{"compound": "AgLaMgPd", "space_group": "#160", "method": "DFT (PBEsol)", "volume of the unit cell (hexagonal axes, 12 atoms) [Å³]": 266.0}
{"compound": "Ag7AuHf2", "space_group": "#38", "method": "SOGGA", "cell volume (Z = 2) [Å³]": 346.9}
{"compound": "magnesium carbodiimide (MgCN2)", "space_group": "#62", "method": "DFT (PBEsol)", "unit cell volume [Å³]": 167.7, "number of formula units Z": 4}
{"compound": "WC-type MoN", "space_group": "P-6m2", "method": "DFT (PBE)", "unit cell volume [Å³]": 20.30, "number of atoms in the cell": 2}
{"compound": "Ni3Sb2Sn2", "space_group": "#12", "method": "DFT-LDA", "conventional cell volume [Å³]": 242.2, "number of formula units Z": 2}
{"compound": "PRbS3", "space_group": "#71", "method": "r2SCAN meta-GGA", "unit cell volume (20 atoms) [Å³]": 564.6, "volume per atom [Å³]": 28.23}
{"compound": "ellisite (AsS3Tl3)", "method": "TPSS", "unit cell volume (hexagonal axes) [Å³]": 570.5, "number of atoms in the cell": 21}
{"compound": "GdYN2", "space_group": "R-3m", "method": "r2SCAN meta-GGA", "unit cell volume (hexagonal axes, Z = 3) [Å³]": 180.4, "volume per atom [Å³]": 15.03}
{"compound": "Cs2LuS4Y", "space_group": "#164", "method": "TM", "unit cell volume (8 atoms) [Å³]": 222.9}
{"compound": "Ge4NbTi", "space_group": "#22", "method": "r2SCAN meta-GGA", "conventional cell volume (24 atoms) [Å³]": 384.5, "volume per atom [Å³]": 16.02}
{"compound": "C10H14F6N2O4V2", "space_group": "#2", "method": "r2SCAN+rVV10", "unit cell volume [Å³]": 349.2, "number of formula units Z": 1, "volume per atom [Å³]": 9.190}
{"compound": "CoFeNi6", "space_group": "#25", "method": "MEAM (force field)", "unit cell volume (Z = 1) [Å³]": 89.14}
{"compound": "Al2As3BiIn2", "space_group": "#160", "method": "r2SCAN meta-GGA", "volume of the unit cell (hexagonal axes, Z = 3) [Å³]": 665.8}
{"compound": "AgBiMg", "space_group": "#12", "method": "MACE-MPA-0 (machine-learned potential)", "unit cell volume (Z = 4) [Å³]": 303.0}
{"compound": "Al4Co3Sc", "space_group": "#229", "method": "r2SCAN meta-GGA", "unit cell volume (16 atoms) [Å³]": 212.7, "volume per atom [Å³]": 13.29}
{"compound": "Ag3PSe4", "space_group": "#31", "method": "r2SCAN+rVV10", "volume of the unit cell (Z = 2) [Å³]": 380.0}
{"compound": "Pb5Se5SnTe", "space_group": "#156", "method": "r2SCAN meta-GGA", "volume of the conventional unit cell (Z = 1) [Å³]": 359.5}
{"compound": "CaCoGe", "space_group": "#129", "method": "r2SCAN meta-GGA", "volume of the unit cell (Z = 2) [Å³]": 114.5}
{"compound": "BaC4V4", "space_group": "#111", "method": "r2SCAN meta-GGA", "volume of the conventional unit cell [Å³]": 128.8, "number of atoms in the cell": 9, "volume per atom [Å³]": 14.31}
{"compound": "RbBa(NH2)3", "space_group": "C2/c", "method": "r2SCAN meta-GGA", "unit cell volume [Å³]": 601.9, "number of formula units Z": 4, "volume per atom [Å³]": 13.68}
{"compound": "Al4O2Se3", "space_group": "#12", "method": "PET-MAD-S 1.6 (machine-learned potential)", "cell volume V [Å³]": 293.6, "number of atoms in the cell": 18, "volume per atom [Å³]": 16.31}
{"compound": "Ge2Ni2Th", "space_group": "#139", "method": "r2SCAN meta-GGA", "unit cell volume [Å³]": 167.5, "number of formula units Z": 2}
{"compound": "Pr3Au4Si4", "space_group": "Immm", "method": "r2SCAN meta-GGA", "unit cell volume [Å³]": 462.4, "number of formula units Z": 2, "volume per atom [Å³]": 21.02}
{"compound": "Li4SbNi3O8", "space_group": "R-3m", "method": "PBE+U", "unit-cell volume (hexagonal axes, Z = 3) [Å³]": 452.6}
{"compound": "ordered AlP0.4As0.4Sb0.2", "space_group": "#160", "method": "PET-OMAD-S (machine-learned potential)", "volume of the unit cell (hexagonal axes) [Å³]": 688.9, "number of atoms in the cell": 30}
{"compound": "PbSi3", "space_group": "#156", "method": "DFT (PBE)", "volume of the unit cell (Z = 1) [Å³]": 99.95}
{"compound": "Pd4Ti3", "space_group": "#139", "method": "r2SCAN meta-GGA", "conventional cell volume (14 atoms) [Å³]": 217.3}
{"compound": "HO2Pu", "space_group": "#11", "method": "r2SCAN+U", "unit-cell volume [Å³]": 100.4, "number of formula units Z": 2}
{"compound": "B2 NiTi", "method": "DFT (PBEsol)", "cell volume (Z = 1) [Å³]": 26.19, "volume per atom [Å³]": 13.09}
{"compound": "MgVAs2", "space_group": "P63/mmc", "method": "DFT (PBE)", "unit cell volume [Å³]": 145.9, "number of formula units Z": 2}
{"compound": "Ba4C2CuNaO10", "space_group": "#121", "method": "r2SCAN meta-GGA", "volume of the unit cell [Å³]": 523.4, "number of formula units Z": 2, "volume per atom [Å³]": 14.54}
{"compound": "IrSbSe", "space_group": "Pmn21", "method": "r2SCAN meta-GGA", "cell volume V (Z = 2) [Å³]": 125.5}